Simulation summary

| formula | symmetry | functional | remark | result |
|---|---|---|---|---|
| Ti3TaGa2N2 | P3m1 | r2SCAN | - | energy above hull 59 meV/atom; cohesive energy 5.84 eV/atom; states at Fermi level 0.45 per eV per atom; unenhanced Sommerfeld coefficient 8.48 mJ/(mol K²); density 7.80 g/cm³; formation energy with spin-orbit coupling -1.180 eV/atom |
| Sr2Mg3AgSn4 | P-4m2 | r2SCAN | - | energy above hull 57 meV/atom; cohesive energy 2.89 eV/atom; states at Fermi level 0.28 per eV per atom; unenhanced Sommerfeld coefficient 6.6 mJ/(mol K²); density 5.05 g/cm³; formation energy with spin-orbit coupling -0.430 eV/atom |
| Tb5SnTe5 | C2/m | r²SCAN+rVV10, harmonic, at constant volume | - | harmonic heat capacity at 298 K by r2SCAN 268 J/(mol K) |
| Ba4Mo6O19 | I23 | a learned potential, quasi-harmonic to first order, at constant pressure, without any electrons' part, on a structure that the potential relaxed and DFT didn't | - | heat capacity at constant pressure at 300 K by a learned potential 560 J/(mol K) |
| CrV3P4 | Pm | PBEsol+DMFT | - | electronic heat capacity coefficient γ 12.616 mJ/(mol K²) |
| tau-boride Hf2Ni21B6 | - | r²SCAN, quasi-harmonic to first order, at constant pressure, with the electrons' part, if any | - | heat capacity at constant pressure at 300 K by r2SCAN 644 J/(mol K) |
| Sr2CeYCu2RuO10 | I4mm | r2SCAN | - | energy above hull 33 meV/atom; cohesive energy 5.60 eV/atom; states at Fermi level 0.04 per eV per atom; unenhanced Sommerfeld coefficient 1.9 mJ/(mol K²); density 6.28 g/cm³ |
| Mn2Pd3Au3 | Immm | r2SCAN | - | energy above hull 98 meV/atom; cohesive energy 3.93 eV/atom; states at Fermi level 0.25 per eV per atom; unenhanced Sommerfeld coefficient 4.64 mJ/(mol K²); density 13.24 g/cm³; formation energy with spin-orbit coupling -0.305 eV/atom |
| K2B2Se7 | C2/c | r²SCAN+rVV10 | - | isochoric heat capacity (50 K) 94 J/(mol K); isochoric heat capacity (100 K) 164 J/(mol K); isochoric heat capacity (200 K) 217 J/(mol K); isochoric heat capacity (298 K) 241 J/(mol K); isochoric heat capacity (600 K) 264 J/(mol K); isochoric heat capacity (1000 K) 271 J/(mol K) |
| Y3Sc2Al3 | Immm | r2SCAN | - | energy above hull 39 meV/atom; cohesive energy 4.25 eV/atom; states at Fermi level 0.65 per eV per atom; unenhanced Sommerfeld coefficient 12.24 mJ/(mol K²); density 3.81 g/cm³ |
| Na2PdPb | C2/m | r2SCAN | - | energy above hull 22 meV/atom; cohesive energy 2.53 eV/atom; states at Fermi level 0.42 per eV per atom; unenhanced Sommerfeld coefficient 4.00 mJ/(mol K²); density 5.85 g/cm³; formation energy with spin-orbit coupling -0.273 eV/atom |
| Ba5SrAu4 | C2/m | r2SCAN | - | energy above hull 29 meV/atom; cohesive energy 3.20 eV/atom; states at Fermi level 0.65 per eV per atom; unenhanced Sommerfeld coefficient 15.4 mJ/(mol K²); density 6.00 g/cm³; formation energy with spin-orbit coupling -0.629 eV/atom |
| K3Cu2NiF9 | P-3m1 | r²SCAN+U | - | energy above hull 20 meV/atom; states at Fermi level 0.10 per eV per atom; unenhanced Sommerfeld coefficient 3.5 mJ/(mol K²); density 4.08 g/cm³ |
| IrPdAl4 | C2/m | r2SCAN | - | energy above hull 103 meV/atom; cohesive energy 4.97 eV/atom; states at Fermi level 0.19 per eV per atom; unenhanced Sommerfeld coefficient 2.70 mJ/(mol K²); density 7.85 g/cm³; formation energy with spin-orbit coupling -0.697 eV/atom |
| SmAuSb2 | P4/nmm | r²SCAN+rVV10 | 4f levels left out | energy above hull 41 meV/atom; states at Fermi level 0.30 per eV per atom; unenhanced Sommerfeld coefficient 2.80 mJ/(mol K²); density 10.02 g/cm³; formation energy with spin-orbit coupling -0.788 eV/atom |
| TiAl5 | Cmmm | r2SCAN | - | energy above hull 79 meV/atom; cohesive energy 3.99 eV/atom; states at Fermi level 0.66 per eV per atom; unenhanced Sommerfeld coefficient 9.36 mJ/(mol K²); density 3.21 g/cm³ |
| YCuPO | P4/nmm | r2SCAN | - | energy above hull 49 meV/atom; cohesive energy 5.50 eV/atom; states at Fermi level 0.34 per eV per atom; unenhanced Sommerfeld coefficient 3.20 mJ/(mol K²); density 5.42 g/cm³ |
| ScZrV2Sb2 | I4mm | PBEsol+DMFT | - | electronic heat capacity coefficient γ 9.420 mJ/(mol K²) |
| NiAs-type PdSb | - | PBEsol+DMFT | - | electronic heat capacity coefficient γ 1.908 mJ/(mol K²) |
| Y2NiRhO6 | P21/c | r²SCAN+U | - | vibrational entropy (50 K) 10 J/(mol K); vibrational entropy (100 K) 43 J/(mol K); vibrational entropy (200 K) 124 J/(mol K); vibrational entropy (298 K) 195 J/(mol K); vibrational entropy (600 K) 348 J/(mol K); vibrational entropy (1000 K) 470 J/(mol K) |
| WNi4Rh | C2/m | r2SCAN | - | energy above hull 88 meV/atom; cohesive energy 5.35 eV/atom; states at Fermi level 0.94 per eV per atom; unenhanced Sommerfeld coefficient 13.32 mJ/(mol K²); density 12.17 g/cm³; formation energy with spin-orbit coupling -0.009 eV/atom |
| CdZnTe2 | R3m | r²SCAN+rVV10, harmonic | - | ratio of the lowest phonon gap's upper edge to its lower (1 if there is no gap) by r2SCAN 1; zero-point energy by r2SCAN 21.0 meV per atom; vibrational entropy at 298 K by r2SCAN 179.2 J/(mol K) |
| 1T-PdSe2 | - | PBEsol+DMFT | - | electronic heat capacity coefficient γ 2.970 mJ/(mol K²) |
| amorphous SnAsSbTe (atomic ratio Sn:As:Sb:Te = 10:50:7:33) | - | r²SCAN+rVV10 | a learned potential made the glass | vibrational entropy at 300 K 5.39 k_B per atom; zero-point energy 22.0 meV/atom |